First-principles data

amorphous Sn77W14Ge9 oxide / r2SCAN meta-GGA (remark: a learned potential made the glass) / static dielectric constant: 13.791
Si<sub>0.8</sub>Al<sub>0.2</sub>O<sub>1.9</sub> glass / r2SCAN meta-GGA (remark: a learned potential made the glass) / static dielectric constant: 4.249
Hf<sub>0.1818</sub>Si<sub>0.1818</sub>N<sub>0.1818</sub>O<sub>0.4545</sub> glass / r2SCAN meta-GGA (remark: a learned potential made the glass) / static dielectric constant: 11.96 / high-frequency dielectric constant: 3.82
Si<sub>0.6</sub>Al<sub>0.4</sub>O<sub>x</sub>N<sub>y</sub> glass (N/(N+O) = 0.33) / r2SCAN meta-GGA (remark: a learned potential made the glass) / static dielectric constant: 7.039